Formula	Space group	Theory	Volume of the conventional unit cell [Å³]	Number of formula units Z
orthorhombic In4Al2N3As3	Amm2	BEEF-vdW	507.2	2